DFT results

Crystal; Space group; System; Functional; Remark; Result
Sr3B2S6; C2/c, monoclinic; mobile holes (h⁺); HSE06 + spin-orbit coupling; -; "largest ratio of power factor to scattering time at 300 K 14 ×10¹⁰ W/(m K² s); largest ratio of power factor to scattering time at 600 K 23 ×10¹⁰ W/(m K² s); largest ratio of power factor to scattering time at 900 K 31 ×10¹⁰ W/(m K² s)"
WMoS4; Cmm2; electrons; HSE06 + spin-orbit coupling; -; "largest ratio of power factor to scattering time at 300 K 22 ×10¹⁰ W/(m K² s); largest ratio of power factor to scattering time at 600 K 56 ×10¹⁰ W/(m K² s); largest ratio of power factor to scattering time at 900 K 90 ×10¹⁰ W/(m K² s)"
barium lanthanum platinum oxide (BaLa2PtO5); P4/mbm, tetragonal; free carriers (electrons); r2SCAN + spin-orbit coupling; -; "largest ratio of power factor to scattering time at 300 K 7.0 ×10¹⁰ W/(m K² s); largest ratio of power factor to scattering time at 600 K 17 ×10¹⁰ W/(m K² s); largest ratio of power factor to scattering time at 900 K 26 ×10¹⁰ W/(m K² s)"
IrSiTe; P21/c; holes; HSE06 + spin-orbit coupling; -; "largest ratio of power factor to scattering time at 300 K 25 ×10¹⁰ W/(m K² s); largest ratio of power factor to scattering time at 600 K 62 ×10¹⁰ W/(m K² s); largest ratio of power factor to scattering time at 900 K 89 ×10¹⁰ W/(m K² s)"
palladium gallium phosphide (Pd5GaP); P4/mmm, tetragonal; mobile holes (h⁺); r2SCAN + spin-orbit coupling; The undoped crystal's own electrons and holes change the coefficient by 10 μV/K or more up to 10²⁰ per cm³ at 300 K, up to 10²¹ at 600 K and up to 10²¹ at 900 K, and the second set's often at heavier doping and lower temperature too. Those values, of which some even have their sign reversed, hang on the overlap, and on giving electrons and holes the same relaxation time. r2SCAN can close a real gap; "largest ratio of power factor to scattering time at 300 K 4e-05 ×10¹⁰ W/(m K² s); largest ratio of power factor to scattering time at 600 K 0.12 ×10¹⁰ W/(m K² s); largest ratio of power factor to scattering time at 900 K 0.69 ×10¹⁰ W/(m K² s)"
AgInGeS4; I-4, tetragonal; free carriers (electrons); HSE06 + spin-orbit coupling; -; "largest ratio of power factor to scattering time at 300 K 2.1 ×10¹⁰ W/(m K² s); largest ratio of power factor to scattering time at 600 K 5.6 ×10¹⁰ W/(m K² s); largest ratio of power factor to scattering time at 900 K 9.8 ×10¹⁰ W/(m K² s)"
cubic antiperovskite Ca3SnO; -; mobile holes (h⁺); HSE06 + spin-orbit coupling; -; "largest ratio of power factor to scattering time at 300 K 3.4 ×10¹⁰ W/(m K² s); largest ratio of power factor to scattering time at 600 K 14 ×10¹⁰ W/(m K² s); largest ratio of power factor to scattering time at 900 K 30 ×10¹⁰ W/(m K² s)"
barium zinc antimonide (BaZn2Sb2); Pnma, orthorhombic; free carriers (electrons); r2SCAN + spin-orbit coupling; The undoped crystal's own electrons and holes change the coefficient by 10 μV/K or more up to 10¹⁹ per cm³ at 300 K, up to 10²⁰ at 600 K and up to 10²⁰ at 900 K, and the second set's often at heavier doping and lower temperature too. Those values hang on the overlap, and on giving electrons and holes the same relaxation time. r2SCAN can close a real gap. HSE06 gives these bands a gap of 0.05 eV; "largest ratio of power factor to scattering time at 300 K 4.5 ×10¹⁰ W/(m K² s); largest ratio of power factor to scattering time at 600 K 14 ×10¹⁰ W/(m K² s); largest ratio of power factor to scattering time at 900 K 25 ×10¹⁰ W/(m K² s)"
Sn2TeSe6; C2/m, monoclinic; mobile holes (h⁺); r2SCAN + spin-orbit coupling; The undoped crystal's own electrons and holes change the coefficient by 10 μV/K or more up to 10¹⁹ per cm³ at 600 K and up to 10²⁰ at 900 K, and the second set's often at heavier doping and lower temperature too. Those values, of which some even have their sign reversed, hang on the gap, and on giving electrons and holes the same relaxation time. r2SCAN usually makes a gap too narrow. HSE06 gives these bands a gap of 0.58 eV; "largest ratio of power factor to scattering time at 300 K 9.9 ×10¹⁰ W/(m K² s); largest ratio of power factor to scattering time at 600 K 25 ×10¹⁰ W/(m K² s); largest ratio of power factor to scattering time at 900 K 37 ×10¹⁰ W/(m K² s)"
calcium phosphide (Ca3P2); C2/m, monoclinic; free carriers (electrons); HSE06 + spin-orbit coupling; -; "largest ratio of power factor to scattering time at 300 K 17 ×10¹⁰ W/(m K² s); largest ratio of power factor to scattering time at 600 K 36 ×10¹⁰ W/(m K² s); largest ratio of power factor to scattering time at 900 K 48 ×10¹⁰ W/(m K² s)"
barium lanthanum zinc oxide (BaLa2ZnO5); I4/mcm, tetragonal; mobile holes (h⁺); HSE06 + spin-orbit coupling; -; (PF/τ)_max (300 K, abs(S) ≥ 100 μV/K) 8.2 ×10¹⁰ W/(m K² s)
Hg3Te2S; Cmc21; electrons; r2SCAN + spin-orbit coupling; The undoped crystal's own electrons and holes change the coefficient by 10 μV/K or more up to 10¹⁸ per cm³ at 300 K, up to 10¹⁹ at 600 K and up to 10¹⁹ at 900 K, and the second set's often at heavier doping and lower temperature too. Those values hang on the gap, and on giving electrons and holes the same relaxation time. r2SCAN usually makes a gap too narrow; "largest ratio of power factor to scattering time at 300 K 0.90 ×10¹⁰ W/(m K² s); largest ratio of power factor to scattering time at 600 K 2.4 ×10¹⁰ W/(m K² s); largest ratio of power factor to scattering time at 900 K 4.5 ×10¹⁰ W/(m K² s)"